{"formula": "Ca2AuN", "sg": "Cmcm, No. 63", "xc": "r2SCAN+rVV10", "net moment [μB/formula unit]": 0.00}
{"formula": "Cs2PtTe2S", "sg": "P-1, No. 2", "xc": "r2SCAN", "net moment [μB/formula unit]": 0.00}